[r²SCAN] tetragonal Co2ThSi2(0 0 1) slab in No. 139: adsorption energy of the undissociated H2 molecule with the r²SCAN meta-GGA = -0.13 eV
[HSE06] tetragonal AlGaIr2 in No. 123 (remark: doubtful: it includes the strain energy of another functional's geometry): formation energy = -0.86 eV per atom